We ran r²SCAN+D3(BJ) on shandite-type Rh3In2S2 and found that its density of states within about 0.2 eV of the Fermi level is 0.423 states/eV per atom. We ran HSE06 hybrid DFT on Ni2PdCuIn2 in #187 and found that its bulk modulus is 131 GPa. When Zr6AlN in R-3 is calculated with r2SCAN meta-GGA, the field gradient Vzz (Zr) is -6.43 ×10²¹ V/m², the field gradient's asymmetry (Zr) is 0.36, the quadrupole coupling size (Zr) is 27.4 MHz, the highest NQR line (Zr) is 8.02 MHz, the field gradient Vzz (Al) is 0.82 ×10²¹ V/m² and the field gradient's asymmetry (Al) is 0.00. When SnH6C2OSF2 in #2 is calculated with r²SCAN+rVV10 shifted to the HSE06 gap, the onset of direct absorption at 1 per μm is 5.49 eV, the computed onset above band gap is 0.40 eV, the onset of direct absorption at 10 per μm is 5.63 eV, the direct absorption at 589 nm is 0.00 per μm and the efficiency of an ideal solar cell 0.5 μm thick by direct absorption is 0.0 %. When Ga4PAs3 in #38 is calculated with DFT-LDA, the volume is 21.6 Å³ per atom. We ran r2SCAN meta-GGA on Ta2O5 in #59 and found that its energy above hull is 14 meV/atom, its cohesive energy is 7.38 eV/atom, its density is 7.59 g/cm³ and its formation energy with spin-orbit coupling is -3.072 eV/atom. Experimentally, Ta2O5 (phase not stated) has a formation enthalpy of -488.8 kcal/mol (298 K, combustion calorimetry). Experimentally, Ta2O5 (rhombic) has a cohesive energy of 7.1745 eV per atom (0 K). Experimentally, Ta2O5 (α, tetragonal) has a density of 8.53 g/cm³ (X-ray). We ran HSE06 + SOC on free holes in hexagonal Li3P and found that its Seebeck coefficient at 900 K (doping 1e+18 per cm³) is 700 μV/K, its Seebeck coefficient at 900 K (doping 1e+19 per cm³) is 506 μV/K, its Seebeck coefficient at 900 K (doping 1e+20 per cm³) is 309 μV/K and its Seebeck coefficient at 900 K (doping 1e+21 per cm³) is 130 μV/K. We ran r2SCAN meta-GGA on TaCuAu2 in #123 and found that its shear modulus is 53.5 GPa, its Young's modulus is 146 GPa, its Poisson ratio is 0.37, its density is 16.7 g/cm³, its hydrostatic bulk modulus is 182 GPa and its universal anisotropy index is 2.7. We ran DFT (PBEsol) on CsRbAg2SSe in #38 (remark: doubtful) and found that its hole mass (harmonic mean over directions) is 1.233 m_e. We ran rSCAN on Si-site Se in tetragonal SiS2 (substitution level 1/8) (remark: doubtful: it includes the strain energy of another functional's geometry) and found that its substitution energy is 4.32 eV. When Pa2Mo(110) in #139 is calculated with r2SCAN meta-GGA, the surface energy is 1.60 J/m². We ran r²SCAN+rVV10 with HSE06 band edges on P-3m1 BaMg2Bi2(0001) on R-3c Al2O3(0001) and found that its valence offset (film less substrate) is 4.95 eV and its conduction offset (film less substrate) is -2.67 eV.